Calculated properties

rVV10 predicts that a freestanding sheet of TaTe2 (R3m) (3 layers) has an energy of cleavage of 0.51 J/m².
HSE06+D3 gives a freestanding sheet of In2S3 (Cmc2_1) (2 layers) an energy of cleavage of 0.24 J/m².
r²SCAN+rVV10 predicts that a freestanding sheet of CaSb2F12 (P-1) (2 layers) has an energy of cleavage of 0.27 J/m².
HSE06+D3 gives a freestanding sheet of As2SSe2 (R-3m) (1 layer) an energy of cleavage of 0.25 J/m².
r²SCAN+D3(BJ) gives a freestanding sheet of HfSnS4 (Pmc2_1) (1 layer) an energy of cleavage of 0.29 J/m².
MACE-MPA-0+D3(BJ) (machine-learned potential) predicts that a sheet of HfZrTi2S8 (C2/m) (1 layer) has an energy of cleavage of 0.41 J/m².
rVV10 gives a sheet of NpI3 (Cmcm) (1 layer) an energy of cleavage of 0.31 J/m².
PET-OMAD-S+D3(BJ) (machine-learned potential) gives a freestanding sheet of ordered W0.5Mo0.5STe (P2/m) (3 layers) an energy of cleavage of 0.99 J/m².